Simulation summary

PBEsol run on RuNi3Ge4 in Pm, +2.4% uniaxial strain parallel to [001] finished: longest center-to-vertex distance in the Ni coordination polyhedron = 2.897 angstrom, average transverse strain = -0.759 %